BaLa3Al4Ge2 in Amm2, no. 38, (001) face by PET-MAD (on structures that it relaxed, not DFT) → dissociative adsorption barrier of gas-phase NH3 (MLIP, on MLIP-relaxed structures) 0.00 eV, activation energy for NH3* dissociation (ML potential energies and geometries) 0.74 eV